## ScTi₂In₄ (I4/mmm)
r2SCAN results
mean spins with what they induce (Ti): 0.95 μB